Calculated properties

DFT (r2SCAN) predicts that monoclinic Hf$_{2}$ZrO [Cc] has a volume of the conventional unit cell (16 atoms) of 278.8 Å³.